compound & space group & system & method & remark & result & expt. \\
\hline
SnEu3I8 & R-3m & - & r2SCAN+rVV10 & - & electron effective mass in the ab plane 0.30 mₑ & - \\
wurtzite MgSe & P63mc & -2.25% uniaxial strain along [11-20], other dimensions held & TASK & - & calculated minimum direct band gap 5.160 eV & unstrained MgSe (zinc blende, F-43m): band gap 4.05 eV (300 K) \\
CeLaO2Se & P3m1 & - & r²SCAN & - & mean atoms-in-molecules (AIM) charge on La 2.02 e; mean atoms-in-molecules (AIM) charge on Ce 2.01 e; mean atoms-in-molecules (AIM) charge on O -1.37 e; mean atoms-in-molecules (AIM) charge on Se -1.30 e & - \\
LaCsO2 & P63/mmc & on the lattice of FrLaO2 & PBEsol & - & calculated E_gap 2.83 eV & - \\
RuNa4N3 & Cc & - & r²SCAN & - & E_hull 0.0 meV per atom; cohesive energy per atom 3.26 eV per atom; crystal density 3.06 g cm⁻³ & - \\
η-Mn3N2 & I4/mmm & - & LDA & - & magnetization M 0.00 μB per atom & - \\
VMnLiF6 & P321 & - & r2SCAN+U & - & E_hull 0.0 meV per atom; crystal density 3.70 g cm⁻³ & density 3.705 g/cm³ (trigonal, LiMnGaF6 type, X-ray density) \\
IrTaTi2 & - & (110)-oriented film, about 9 Å thick & GAM & - & density of states N(E) averaged over approximately EF ± 0.2 eV 0.969 states/eV per atom & - \\
Y6SbS5 & C2/m & - & r²SCAN & - & absorptive part of the interband relative permittivity at 3 eV 3.9; absorptive part of the interband relative permittivity at 5 eV 4.8 & - \\
Sn4Pt3PdSr2 & P-4m2 & - & r²SCAN & - & mean atoms-in-molecules (AIM) charge on Sr 1.44 e; mean atoms-in-molecules (AIM) charge on Pd -0.69 e; mean atoms-in-molecules (AIM) charge on Pt -1.35 e; mean atoms-in-molecules (AIM) charge on Sn 0.47 e & - \\
Y2Te3 & Fddd & - & r2SCAN+rVV10 & - & shear modulus 23 GPa; modulus of elasticity 57 GPa & - \\
ZnBaGe & P-6m2 & - & r²SCAN & - & dNN(Zn–Ge) 2.54 Å; dNN(Ba–Zn) 3.54 Å & - \\
Pnma PbBr2(001) on P63/mmc YSF(0001) & - & - & r2SCAN+rVV10 & - & work of separation (WoS) 0.487 J/m^2; minimum interfacial distance 2.41 Å; potential step due to the interface dipole -0.735 eV & - \\
ReEr2C2 & Pnma & - & r²SCAN & - & formation energy per atom -0.60 eV per atom & - \\
K2AuPO4 & P21/m & at 300 K & r²SCAN & - & lattice thermal conductivity along the a axis within a single 100 nm grain 0.66 W/m·K; lattice thermal conductivity along the b axis within a single 100 nm grain 1.0 W/m·K & - \\
H3OCdCl3 & Pnma & - & r2SCAN+rVV10 & - & shear modulus 6.9 GPa; modulus of elasticity 18.1 GPa; Poisson's ratio 0.31; crystal density 2.99 g cm⁻³; bulk modulus 14.9 GPa; universal anisotropic index 1.0 & - \\
Cd4Te3Se & R3m & F on Te's site, site 3a at 0 0 0.94 & r2SCAN+rVV10 with HSE06 band edges & - & (-1/+1) defect level above the top of the valence band 1.06 eV; (-1/+1) defect level below the bottom of the conduction band 0.13 eV & - \\
C15H13F & Cc & v_C, site 4a at 0.05 0.09 0.11, in equilibrium with the phases into which the crystal would decompose & r2SCAN+rVV10 with HSE06 band edges & - & formation energy at the VBM for charge state +1 1.04 eV; formation energy at the VBM for charge state 0 0.69 eV; formation energy at the VBM for charge state -1 5.20 eV & - \\
WBiSbO6 & C2 & 121Sb Mössbauer effect & r²SCAN & - & Sb isomer shift relative to InSb -5.33 mm/s; Sb quadrupole interaction eQV_zz 16.91 mm/s; Sb-site Vzz -38.6 ×10²¹ V/m²; η of the EFG at Sb 0.35 & - \\
Rb4ThO4 & C2/m & - & r2SCAN shifted to the HSE06 gap & - & index of refraction at 3° to the a-axis for a wavelength of 589 nm 1.83; real part of the refractive index for E ∥ b at 589 nm 1.86; refractive index n for 589 nm light polarised almost normal to the a–b plane 1.87 & - \\
In4NPAs2 & P3m1 & - & GFN1-xTB (tight binding) & - & elastic stiffness coefficient c44 4.63 GPa; VRH Poisson's ratio 0.408; empirically estimated Vickers hardness 1.680 GPa; longitudinal acoustic velocity (polycrystalline average) 3.607 km/s; polycrystalline shear wave velocity 1.420 km/s; ΘD (elastic) 164.7 K & - \\
C8H12N2O4 & P-1 & - & r2SCAN+rVV10 shifted to the HSE06 gap & - & direct absorption edge (α = 1 μm⁻¹) 4.84 eV; calculated absorption onset relative to the band gap 0.16 eV; direct absorption edge (α = 10 μm⁻¹) 5.59 eV; direct-transition absorption coefficient α(589 nm) 0.00 per μm; ideal solar cell efficiency for a 0.5 μm thick absorber with direct absorption only 0.0 % & - \\
Ti2N2F & I4/mmm & - & r²SCAN & - & unscreened free-electron (Drude) plasma energy 4.35 eV; minimum Drude plasma frequency over polarization directions 2.70 eV; lowest plasmon energy ħω_pl 12.16 eV; absorptance averaged over the solar spectrum in the opaque limit 63 %; luminous transmittance of a 10 nm thick film 73 %; energy width ΔE of the hyperbolic window 0.00 eV & - \\
PdCo2Nb2 & P4/mbm & - & r²SCAN & - & electron occupation of the 4d subshell per niobium atom 4.3; mean energy of the filled niobium 4d states measured from the Fermi level -2.84 eV; electron occupation of the 3d subshell per cobalt atom 7.8; mean energy of the filled cobalt 3d states measured from the Fermi level -2.30 eV; electron occupation of the 4d subshell per palladium atom 9.2; mean energy of the filled palladium 4d states measured from the Fermi level -3.51 eV & - \\
α-ThSi2-type LaSi2 & - & - & revTPSS & - & formation energy per atom -0.77 eV per atom & formation enthalpy -44.4 kcal/mol (298 K) \\
ZnYPO & P4/nmm & - & r²SCAN & - & directionally averaged lattice thermal conductivity κL at 300 K 8.034 W/m·K; κph(300 K) perpendicular to the c axis 9.769 W/m·K; c-axis κ_lat at 300 K 4.564 W/m·K; average lattice thermal conductivity of the isotopically pure crystal at 300 K 8.158 W/m·K & - \\
ferroelectric orthorhombic HfO2 & - & Ta_Hf–Al_Hf pair & r²SCAN & some electrons of Al_Hf–Ta_Hf(-5) may be the host's own; Al_Hf–Ta_Hf(-5) may not be converged; some electrons of Ta_Hf(-4) may be the host's own & binding energy of the complex (energy released on pairing) for Al_Hf[-1] + Ta_Hf[-4] -> (Al_Hf-Ta_Hf)[-5] -0.27 eV & - \\
Mn4OF8 & Cc & - & r2SCAN+U & - & bulk modulus K 33 GPa & - \\
ditantalum nitride (11-2-1) on an AgScSe2 (10-12) substrate & - & - & r2SCAN+rVV10 with HSE06 band edges & this method failed a lab check: a barrier's change between two metals on one substrate & Schottky barrier Φn 0.27 eV; Schottky barrier Φp 1.08 eV & - \\
huntite-type YGa3B4O12 & - & - & r²SCAN & - & highest phonon frequency ω_max 1442 cm^-1; highest zone-center longitudinal optical phonon frequency 1442 cm^-1; centroid of the phonon DOS 543 cm^-1; Debye temperature ΘD based on the mean phonon frequency ⟨ω⟩ 1042 K; maximum phonon gap 209 cm^-1; vibrational energy at 0 K 101.0 meV per atom & - \\
orthorhombic VInO4 & - & +0.75% shear strain between [010] and [001] & evGW0@r2SCAN & - & calculated minimum direct band gap 5.970 eV & - \\
calcium (100)/titanium trialuminide (001) junction & - & - & r2SCAN+rVV10 & - & work of separation (WoS) 1.85 J/m^2; minimum interfacial distance 3.18 Å; contact potential difference Φ(Ca) − Φ(TiAl3) -1.51 eV & - \\